First-principles data

Task: estimate the r²SCAN+rVV10 result for amorphous 62.5ZrO2·33.3HfO2·4.2La2O3 (remark: a learned potential made the glass).
Answer: density 6.843 g/cm³, Young's modulus 135.909 GPa, mean coordination of the cations 6.555, mean bond length 2.157 Å and formation energy -3.702 eV/atom